Calculated properties

Task: estimate the rVV10 result for black P (Cmce).
Answer: volume of the unit cell (8 atoms) 163.4 Å³